Compound & Symmetry & System & expt. & Method & Remark & Result \\
\hline
Hg3PuSe2Cl6 & C2/m & - & - & r²SCAN+rVV10 & - & magnetic moment 0.00 Bohr magnetons per atom \\
PdCuSn$_{4}$ & P4/mmm & +0.75% [001] uniaxial strain & - & HSE06 & - & cell volume per atom 22.6 Å3/atom \\
ZnTiW(PO$_{4}$)$_{3}$ & R3c & - & - & r²SCAN+U & - & magnetic moment 0.17 Bohr magnetons per atom \\
Fe2Co3Ge & P-3m1 & - & - & TM & - & electronic density of states near the Fermi level (within about 0.2 eV) 0.661 states/eV per atom; spin polarisation in the vicinity of the Fermi level -47.34 %; largest local spin magnetic moment μ$_{spin}$ 2.869 μ_B \\
quadruple perovskite SrCu$_{3}$Sn$_{4}$O$_{12}$ & - & - & - & r²SCAN shifted to the HSE06 gap & - & direct absorption edge (α = 10 μm⁻¹) 4.23 eV; direct absorption coefficient at 589 nm 0.00 per μm; theoretical maximum power conversion efficiency of a 0.5 μm thick solar cell from direct absorption 0.9 % \\
TlAgSe$_{2}$ & P$\bar{3}$1m & - & - & r²SCANh & - & magnetic moment 0.08 Bohr magnetons per atom \\
PtN$_{2}$S$_{2}$ & C2/m & - & - & r²SCAN+rVV10 & - & calculated bandgap energy 1.99 eV \\
Cu$_{2}$HgSnTeS$_{3}$ & I$\bar{4}$2m & random alloy & - & HSE06 & - & calculated bandgap energy 0.58 eV \\
Li$_{2}$AgReCl$_{8}$ & P2/m & - & - & HSE06 & - & calculated lowest direct bandgap 0.87 eV \\
Al$_{5}$AsSb$_{4}$ & R3m & at 3 GPa & - & HSE06 & - & calculated bandgap energy 1.23 eV \\
AgInGeSe$_{4}$ & I$\bar{4}$ & holes & - & r²SCAN + SOC & - & maximum S²σ/τ at 300 K 18 ×10¹⁰ W/(m K² s); maximum S²σ/τ at 600 K 39 ×10¹⁰ W/(m K² s); maximum S²σ/τ at 900 K 49 ×10¹⁰ W/(m K² s) \\
TlGe$_{2}$VBr$_{8}$ & P$\bar{3}$ & - & - & r²SCAN+U+rVV10 & - & calculated bandgap energy 1.21 eV \\
Rb$_{2}$AsI$_{5}$ & I4mm & - & - & r²SCAN+rVV10 & - & cell volume per atom 44.6 Å3/atom \\
ScHfRuCu & F-43m & - & - & PBEsol & - & formation energy -0.42 eV/atom \\
CrTi$_{4}$Se$_{8}$ & C2/m & - & - & r2SCAN & - & single-crystal elastic constant C46 -6.0 GPa \\
Li$_{4}$RuTcO$_{6}$ & C2 & - & - & r2SCAN & - & ⟨V$_{Bader}$⟩(Li) 2.8 Å3; ⟨V$_{Bader}$⟩(Ru) 10.7 Å3; ⟨V$_{Bader}$⟩(Tc) 9.9 Å3; ⟨V$_{Bader}$⟩(O) 12.3 Å3 \\
Ni$_{6}$AlSe$_{2}$ & I4mm & - & - & HSE06 & doubtful: the average over energy may be far from the value at the Fermi level itself, and can even change the other way & electronic density of states near the Fermi level (within about 0.2 eV) 0.268 states/eV per atom \\
CuGaGeTe4 & I-4 & - & - & r²SCAN+rVV10 & - & high-frequency edge of the phonon DOS 232 1/cm; maximum ω$_{LO}$(Γ) 232 1/cm; average phonon frequency ⟨ω⟩ 128 1/cm; Debye temperature from the mean lattice vibrational frequency 246 K; largest frequency gap in the phonon band structure 19 1/cm; E$_{ZPE}$ 23.9 meV per atom \\
alpha-GeTe & R3m & - & a = 4.19, c = 10.6 Å (rhombohedrally distorted NaCl type) & BLYP & - & cell parameter a 4.285 Å; unit cell dimension c 12.873 Å \\
HfZrO$_{4}$ & Pc & silicon–oxygen defect pair (Si$_{Hf}$–O$_{i}$), alloy with ordered site occupancy & - & r2SCAN & - & binding energy (Si$_{Hf}^{×}$ + O$_{i}^{×}$ → (Si$_{Hf}$–O$_{i}$)$^{×}$, energy released on pairing) 0.86 eV; binding energy (Si$_{Hf}^{×}$ + O$_{i}$′′ → (Si$_{Hf}$–O$_{i}$)′′, energy released on pairing) 0.99 eV \\
Ga$_{5}$O$_{7}$(OH) & P6$_{3}$mc & - & - & r2SCAN & - & single-crystal elastic constant C11 362 GPa; single-crystal elastic constant C12 158 GPa; single-crystal elastic constant C13 107 GPa; single-crystal elastic constant C33 300 GPa; single-crystal elastic constant C44 55.4 GPa \\
La$_{8}$Si$_{3}$Te$_{4}$S & R$\bar{3}$m & - & - & r²SCAN+rVV10 & - & bare Drude plasma energy 2.89 eV; smallest principal Drude plasma energy ħω_p 2.69 eV; lowest bulk plasmon energy 0.78 eV; optical transparency window width ΔE above the plasmon 0.00 eV; solar-weighted absorptance of an optically thick sample 66 %; visible light transmission (VLT) through a 10 nm film 50 % \\
Tl$_{2}$NiAs$_{2}$O$_{6}$ & P$\bar{1}$ & - & - & r²SCAN+U+rVV10 & - & calculated lowest direct bandgap 2.32 eV; calculated fundamental gap including spin–orbit effects 2.30 eV \\
MoCoNi$_{6}$ & Amm2 & - & - & r2SCAN & - & size of the Co NMR quadrupolar coupling C$_{Q}$ 6.28 MHz; max. NQR freq. (Co) 1.34 MHz \\